Calculated properties

crystal; space group; method; electron mean free path at room temperature [nm]
LiBa2Cu; P63/mmc; phonons alone in PBEsol, at 300 K; 8.1